First-principles data

When AlGe$_{3}$N$_{5}$ [C2/m, no. 12] is calculated with r²SCAN, the unit cell volume (Z = 4) is 463.7 Å³.
When CsCl-type rubidium bromide is calculated with GGA-PBE, the unit-cell volume (2 atoms) is 72.93 Å³ and the volume per atom is 36.47 Å³.